First-principles data

Q: What does r2SCAN meta-GGA give for Cr2FeIr6 (space group Fmmm, no. 69)?
A: The field gradient Vzz (Cr) is -2.01 ×10²¹ V/m², the field gradient's asymmetry (Cr) is 0.02, the quadrupole coupling size (Cr) is 7.29 MHz, the highest NQR line (Cr) is 3.65 MHz and the field gradient Vzz (Fe) is -1.60 ×10²¹ V/m².

Q: What does r2SCAN meta-GGA give for Mo2Pd3Pt2 (space group C2/m, no. 12)?
A: The field gradient Vzz (Mo) is 1.97 ×10²¹ V/m², the quadrupole coupling size (Mo) is 1.05 MHz and the highest NQR line (Mo) is 0.315 MHz.